Simulation summary

Task: estimate the r²SCAN result for Rb$_{3}$Li$_{2}$GaF$_{9}$ (P-3m1).
Answer: states at the Fermi level per eV per atom of its element (Ga 4s) 0.00, states at the Fermi level per eV per atom of its element (Ga 4p) 0.00 and states at the Fermi level per eV per atom of its element (F 2p) 0.38